DFT results

r2SCAN+rVV10 predicts that Nb3S4 (space group P-1, No. 2) has a B0 of 115 GPa.